DFT results

We ran DFT (r2SCAN) on orthorhombic V₂Mn₃Al (Cmmm) and found that its formation enthalpy is -0.3 eV/atom.
We ran DFT (r2SCAN) on orthorhombic Cr₂FeIr₆ (Fmmm) and found that its formation enthalpy is -0.2 eV/atom.
We ran r²SCAN+rVV10 on monoclinic C₁₂H₁₆INO₂S (P2₁) and found that its formation enthalpy is -0.2 eV/atom.
When a random alloy of Sc2Te2.25Se0.75 (Fddd) is calculated with r²SCAN+rVV10, the formation enthalpy is -1.6 eV/atom.
We ran DFT (r2SCAN) on orthorhombic ZrGe (zirconium monogermanide) (Pnma) and found that its formation enthalpy is -0.9 eV/atom.
We ran DFT (PBEsol) on monoclinic Ba₂SiTe₄ (P2₁/m) and found that its formation enthalpy is -1.1 eV/atom.
When monoclinic K₂CoPt₂O₆ (C2/m) is calculated with r²SCAN+U, the formation enthalpy is -1.2 eV/atom.
When cubic AgMg₃Se₄ (Pm3̄m) is calculated with r²SCAN+rVV10, the formation enthalpy is -1.1 eV/atom.
When orthorhombic CaMg₂Ga₁₀ (Fmmm) is calculated with DFT (r2SCAN), the formation enthalpy is -0.1 eV/atom.
We ran DFT (r2SCAN) on orthorhombic Ti₃VC₄ (Cmmm) and found that its formation enthalpy is -0.9 eV/atom.
We ran DFT (r2SCAN) on Mg3CdO4 (Pmn21) and found that its formation enthalpy is -2.4 eV/atom.
When hexagonal Li₄CuNb₅O₁₀ (P6̄m2) is calculated with r²SCAN+U, the formation enthalpy is -2.5 eV/atom.